DFT results

crystal  space group  functional  formation energy from the elements [eV/atom]
francium protactinium telluride (Fr2PaTe3)  #12  r2SCAN+rVV10  -1.2